SrGeTeO6 [P312], p-type carriers; HSE06 + spin-orbit coupling (remark: The holes are so heavy that they may hop rather than move in bands, which the calculation assumes); S (600 K, doping 1e+18 cm⁻³) 881 μV K⁻¹; S (600 K, doping 1e+19 cm⁻³) 683 μV K⁻¹; S (600 K, doping 1e+20 cm⁻³) 485 μV K⁻¹; S (600 K, doping 1e+21 cm⁻³) 287 μV K⁻¹
Mn2O(PO4) [C2/c]; r²SCAN; ΔH_f -2.25 eV atom⁻¹
Mg6Bi2AsN [Fm-3m]; r2SCAN shifted to the HSE06 gap; long-wavelength refractive index 3.93; ε_∞ 15.4; RI at 589 nm 4.82; absorption threshold for vertical transitions at α = 1 μm⁻¹ 0.86 eV; computed offset of the absorption onset above the band gap 0.11 eV; absorption threshold for vertical transitions at α = 10 μm⁻¹ 1.71 eV
hexagonal ScB2(10-11)/orthorhombic SrSnO3(001) junction; r2SCAN+rVV10 (remark: this method failed a lab check: work of separation); separation work 3.20 J/m²
Zr4In2CO [P-3m1]; HSE; ΔH_f -1.13 eV atom⁻¹
Li4Mn3Cr(PO4)4 [Pm]; HSE; computed band gap E_g 3.73 eV
Ba3In2GeSi [Imm2]; r²SCAN; real dielectric function ε_1(633 nm) 8.7; imaginary part of the dielectric function at 633 nm 15
CaPd3V4O12 [R-3]; r2SCAN+U; Fermi-level density of states 0.068 per eV per atom
Ra4GdIr3O12 [R-3m]; r²SCAN; size of the spin moment per gadolinium atom with spin-orbit interaction included 6.79 Bohr magnetons
RbTaV2O8 [Pnma], (100) surface, ending in O over 2 O, from the bulk band edges; HSE; surface electron affinity (EA) 4.47 eV
Hf2ZrNiPd3As4 [Pm]; r²SCAN; Hf 5d projected DOS at the Fermi level (states/eV per Hf atom) 0.15; Zr 4d projected DOS at the Fermi level (states/eV per Zr atom) 0.12; Ni 3d projected DOS at the Fermi level (states/eV per Ni atom) 0.13; Pd 4d projected DOS at the Fermi level (states/eV per Pd atom) 0.052; As 4s projected DOS at the Fermi level (states/eV per As atom) 0.003; As 4p projected DOS at the Fermi level (states/eV per As atom) 0.053
Tl2Pb2USe6 [C2/m]; r2SCAN+rVV10; U 6d PDOS per atom integrated over occupied states 2.9; U 5f PDOS per atom integrated over occupied states 2.8; occupied U 5f band centre relative to the VBM -0.79 eV; Se 4p PDOS per atom integrated over occupied states 4.4; occupied Se 4p band centre relative to the VBM -1.64 eV
LaScGa6 [P4/mmm]; r²SCAN; average interband ε₂ between 800 and 2500 nm 44
TaAg2In [F-43m]; DFT-LDA; computed band gap E_g 0.00 eV
Au6Zn8Ga [R-3]; r²SCAN (remark: metallic, and in good metals electrons carry most of the heat); bulk modulus divided by modulus of rigidity 3.85; longitudinal acoustic velocity 3.61 km/s; transverse elastic wave velocity v_t 1.59 km/s; mean acoustic wave velocity 1.79 km/s; Debye temperature (Θ_D) 206 K; minimum phonon thermal conductivity 0.57 W/m-K
Na2ZnSn2S6 [Fdd2]; HSE; computed band gap E_g 2.83 eV [expt.: band gap 2.71 eV (orthorhombic)]
Sc4PtAg2In [R-3m]; r²SCAN; Sc 3d projected DOS at the Fermi level (states/eV per Sc atom) 0.95; Pt 5d projected DOS at the Fermi level (states/eV per Pt atom) 0.14; Ag 4d projected DOS at the Fermi level (states/eV per Ag atom) 0.084; In 5s projected DOS at the Fermi level (states/eV per In atom) 0.014; In 5p projected DOS at the Fermi level (states/eV per In atom) 0.40
MgCd2ZnS4 [P3m1]; PET-MAD-S 1.6 (machine-learned potential); cell volume per atom 23.2 Å^3/atom
Ca3PdZn [P2_1/m]; r²SCAN; mean Bader atomic volume of calcium 17.4 Å3; mean Bader atomic volume of palladium 50.5 Å3; mean Bader atomic volume of zinc 34.0 Å3
Hf2ZrS4Se2 [P3m1]; MACE-MPA-0+D3(BJ) (machine-learned potential); lowest optical phonon frequency at Γ (imaginary shown as negative) 18.13 cm^-1
Y8GaSe4S3 [R-3m]; r²SCAN; shortest Y–S bond length 2.76 Å; shortest Y–Ga bond length 2.78 Å; shortest Y–Se bond length 2.92 Å
face-centered cubic platinum; r2SCAN+D4; net magnetization 0.00 μB/atom
KMgAs [P4/nmm]; r2SCAN+rVV10; computed band gap E_g 1.81 eV
tetragonal TeO2(101)/cubic GeTe(100) junction; r2SCAN+rVV10; separation work 0.42 J/m²; shortest distance across the interface 1.93 Å; interfacial dipole shift -0.52 eV